First-principles data

Na3CaIn3Cl8 (R-3m) / r²SCAN+rVV10 / mh (∥ ab): 4.2 m_0 / c-axis hole mass mh,c: 0.60 m_0
C24H22I6S6 (P-1) / r²SCAN+rVV10 / hole effective mass at 13° from [011]: 1.2 m_0 / hole effective mass at 22 degrees from the crystallographic a direction: 4.6 m_0 / hole effective mass at 8° from [11−1]: 6.3 m_0
NaSiON (Pca21) / r²SCAN / a-axis hole effective mass: 2.1 m_0 / c-axis hole mass mh,c: 4.3 m_0 / hole mass along the b-axis: 7.8 m_0
Na5I4Br (I4/mmm) / r²SCAN+rVV10 / mh (∥ ab): 1.6 m_0 / c-axis hole mass mh,c: 11 m_0
CaRuVO6 (P-31c) / r²SCAN / mh (∥ ab): 7.5 m_0 / c-axis hole mass mh,c: 14 m_0
NaCu2F6 (C2/m) / r²SCAN / hole effective mass at 17° from [10−1]: 10 m_0 / hole mass along the b-axis: 13 m_0
Rb2Pa2O5F2 (I4/mmm) / r²SCAN / mh (∥ ab): 0.64 m_0
C9H8F7NSi (P-1) / r²SCAN+rVV10 / hole effective mass at 4 degrees from the crystallographic a direction: 8.7 m_0 / mh at 15° to [001]: 30 m_0